Calculated properties

Within BEEF-vdW, wurtzite beryllia is found to have a total magnetic moment of 0.00 μB per formula unit.